First-principles data

compound & symmetry & method & remark & result \\
\hline
Cu2ZnSiSSe3 & Cm & PBE0 & - & volume of the conventional unit cell (16 atoms) 329.5 Å³ \\
trigonal Nb1 O9 Sr4 Ta1 & P3c1, no. 158 & r²SCAN & - & volume of the conventional unit cell (30 atoms) 460.1 Å³; volume per atom 15.34 Å³ \\
rhombohedral Ge1 S2 Sc2 Te2 & R3m, no. 160 & rev-vdW-DF2 & - & volume of the conventional unit cell (hexagonal axes) 552.2 Å³; number of formula units Z 3 \\
CuO2F & C2221 & SG4 & - & volume of the conventional unit cell 173.7 Å³; number of formula units Z 4 \\
orthorhombic Al1 Co1 Ta1 Ti1 & Pmmm, no. 47 & PET-OMat-S (machine-learned potential) & - & volume of the conventional unit cell (Z = 1) 59.58 Å³ \\
Li2NbOsO6 & R3 & GGA-PBEsol & doubtful & volume of the conventional unit cell (hexagonal axes, 30 atoms) 309.8 Å³ \\
hexagonal Hf1 N2 W1 & P-6m2, no. 187 & PET-OMAD-S (machine-learned potential) & - & volume of the conventional unit cell 42.41 Å³; number of formula units Z 1; volume per atom 10.60 Å³ \\
monoclinic I5 K7 & C2/m, no. 12 & HSEsol & - & volume of the conventional unit cell (24 atoms) 1158 Å³ \\